Simulation summary

Within DFT (r2SCAN), Ca5Rh2Ag2 (space group Cmce) is found to have a mean Bader charge (Ca) of 1.29 e, a mean Bader charge (Rh) of -1.93 e and a mean Bader charge (Ag) of -1.30 e.